Calculated properties

compound	space group	functional	result
RuNiScY	P4mm, tetragonal	r2SCAN	bulk modulus 116 GPa
Zn$_{2}$CdP$_{2}$	P-3m1, trigonal	HSE06	calculated electronic band gap 0.08 eV